{"compound": "cubic ZnSe(110)/ilmenite-type CaSnO3(01-12), lattice match 2", "method": "r2SCAN+rVV10", "ideal work of separation [J/m²]": 0.891, "d_min (film–substrate) [angstrom]": 1.94, "interfacial dipole shift [eV]": 0.978}
{"compound": "La3RuRh", "space_group": "P21/c", "method": "DFT-r2SCAN", "ΔEf [eV per atom]": -0.5}